intermetallic MgPt<sub>3</sub>Ga<sub>2</sub> (#191)
functional: DFT-r2SCAN
E<sub>f</sub>: -0.74 eV per atom

CsRu(CN)<sub>3</sub>(1 0 0) slab (#100)
functional: r2SCAN+rVV10
specific surface energy: 0.89 J/m²

intermetallic SrPtAu<sub>11</sub> (#12)
functional: DFT-r2SCAN
unscreened Drude plasma frequency ħω_p: 4.99 eV
smallest eigenvalue of the unscreened plasma frequency tensor: 3.85 eV
quasi-static Q<sub>LSPR</sub> (−ε<sub>1</sub>/ε<sub>2</sub>) at 633 nm: 0.53
absorptance averaged over the solar spectrum in the opaque limit: 36 %
visible light transmission (VLT) through a 10 nm film: 32 %
width of the energy range where the principal components of Re ε differ in sign: 0.00 eV

In3AlO6 (R-3), Mg on Al's site, site 3b at 0 0 0.5
functional: r2SCAN with HSE06 band edges
remark: further charges may be stable
zero-phonon line energy E<sub>ZPL</sub> for capture of an electron by the defect with charge 0: 2.48 eV
relaxation energy for electron capture in charge state 0: 0.88 eV
average phonon energy for electron capture in charge state 0: 52 meV
S (Huang–Rhys, lower bound) for e⁻ capture at q = 0: 17.0
classical electron capture barrier ΔE<sub>b</sub> (initial charge 0): 0.73 eV
luminescence peak if a centre of charge 0 captures an electron radiatively: 1.60 eV

KLiO (potassium lithium oxide) (#64), +2.25% shear strain between [100] and [010]
functional: r2SCAN+D3(BJ)
wavenumber of the lowest-lying optical phonon at the Brillouin zone centre (negative if imaginary): 42.60 1/cm
relative permittivity ε<sub>r</sub> (electronic contribution, averaged over directions): 2.844
long-wavelength index of refraction (isotropic average): 1.687

Fe<sub>3</sub>Ni<sub>3</sub>P<sub>2</sub> (iron nickel phosphide) (#5)
functional: DFT-r2SCAN
density ρ: 7.57 g/cm3
ΔE vs. competing phases: 4 meV per atom
atomization energy per atom: 4.71 eV per atom
DOS(E<sub>F</sub>): 0.44 per eV per atom

1T-niobium diselenide
functional: MACE-MPA-0 (machine-learned potential)
remark: doubtful: it includes the strain energy of another functional's geometry
E<sub>f</sub>: -0.81 eV per atom

MgMnB2O5 (P-1)
functional: r2SCAN+U
first-order pressure coefficient of the electronic gap: 18.7 meV/GPa
calculated band-gap deformation potential dE_g/d ln V: -2.15 eV
calculated V(∂E<sub>g</sub>^dir/∂V): -2.02 eV
d ln M/d ln V: 0.07
inverse volume compressibility: 115 GPa

KCaNpBr<sub>6</sub> (potassium calcium neptunium bromide) (#163)
functional: r2SCAN+rVV10
energy above the ground-state hull: 45 meV per atom
atomization energy per atom: 3.93 eV per atom
density ρ: 4.03 g/cm3
formation energy E<sub>f</sub> calculated with spin–orbit coupling (SOC): -2.016 eV per atom

PtI<sub>2</sub>Cl<sub>2</sub> (#65)
functional: r2SCAN+rVV10
Pugh's ratio B/G: 1.87
longitudinal wave velocity: 2.74 km s⁻¹
shear wave velocity: 1.53 km s⁻¹
average acoustic velocity: 1.70 km s⁻¹
Debye temperature: 167 K
κ<sub>min</sub>: 0.35 W/mK

intermetallic PdAg (#187)
functional: DFT-PBEsol
Debye temperature derived from elastic moduli: 291.7 K

intermetallic LaGaZn (#12)
functional: DFT-HSE06
calculated bandgap energy: 0.00 eV